Simulation summary

cubic perovskite thallium manganese chloride (Pm3̄m, No. 221) by r2SCAN0 => formation energy -1.6 eV/atom
HfFeAl₂ (Pnma, No. 62) by r2SCAN meta-GGA => formation energy -0.3 eV/atom
ScGa3C3 (P63/mmc) by r2SCAN meta-GGA => formation energy -0.1 eV/atom
CoCu3Al2 (Cmmm) by SevenNet-0 (machine-learned potential) => formation energy -0.2 eV/atom
Mn2SiGe3 (Amm2) by MS0 (remark: not the ground state; doubtful: it includes the strain energy of another functional's geometry) => formation energy 0.0 eV/atom
Ga₃B₂P₅ (Imm2, No. 44) by HSE06 hybrid DFT => formation energy -0.3 eV/atom
YCuC (P4₂/mmc, No. 131) by MS2 => formation energy -0.1 eV/atom
PdAl₂ (Fm3̄m, No. 225) by MS2 => formation energy -0.6 eV/atom
RbNbSe₃ (Cmc2₁, No. 36) by r2SCAN+rVV10 => formation energy -1.1 eV/atom
BaSr₃Ir₂ (C2/m, No. 12) by r2SCAN+rVV10 => formation energy -0.2 eV/atom
RuRhInSb4 (Cc) by r2SCAN+rVV10 => formation energy -0.3 eV/atom
SrCaAg2 (P4/mmm) by HSE06 hybrid DFT (remark: doubtful: it includes the strain energy of another functional's geometry) => formation energy -0.2 eV/atom
Zr₂Rh₆C (Fm3̄m, No. 225) by r2SCAN meta-GGA => formation energy -0.7 eV/atom
PtGaGe (F-43m) by r2SCAN meta-GGA => formation energy -0.5 eV/atom
ZnGaSnAs3 (Imm2) by r2SCAN meta-GGA => formation energy -0.3 eV/atom
K8SrPb3Cl16 (C2/m) by r2SCAN+rVV10 => formation energy -2.1 eV/atom
FeCo₄Ga (C2/m, No. 12) by r2SCAN meta-GGA => formation energy -0.1 eV/atom
Sr₂CaAl₃ (P4/mmm, No. 123) by HSE06 hybrid DFT (remark: doubtful: it includes the strain energy of another functional's geometry) => formation energy -0.1 eV/atom
SrCaBeP₂ (Cmc2₁, No. 36) by DFT (PBEsol) => formation energy -1.0 eV/atom
Na₃NpF₇ (Cm, No. 8) by r2SCAN meta-GGA => formation energy -3.5 eV/atom
CoPt5Fe2 (I4/mmm) by r2SCAN meta-GGA => formation energy -0.3 eV/atom
Nb3V2W3 (Cmmm) by HSE06 hybrid DFT => formation energy 0.0 eV/atom
AuN₂Te (P1̄, No. 2) by BEEF-vdW => formation energy -0.1 eV/atom
Sc₆Ge (C2/m, No. 12) by r2SCAN meta-GGA => formation energy -0.3 eV/atom
GaAlTe₂ (I4/mcm, No. 140) by r2SCAN meta-GGA => formation energy -0.3 eV/atom
K₂Hg₃Ge₂Se₈ (Aea2, No. 41) by r2SCAN+rVV10 => formation energy -0.6 eV/atom
TiCu₄Al₃ (P4/mmm, No. 123) by DFT (PBEsol) => formation energy -0.3 eV/atom
SbTe₃ (P4/mmm, No. 123) by r2SCAN+rVV10 => formation energy 0.0 eV/atom
Na₂NiO₃ (Fddd, No. 70) by r2SCAN+U => formation energy -1.3 eV/atom
Ba₃Sr₇Ca₂ (Cmmm, No. 65) by r2SCAN meta-GGA => formation energy 0.0 eV/atom
Nb₃Rh₂As₂ (Pmc2₁, No. 26) by r2SCAN+rVV10 => formation energy -0.6 eV/atom
Rb₄U₃NbO₁₂ (Im3̄m, No. 229) by r2SCAN+U => formation energy -3.0 eV/atom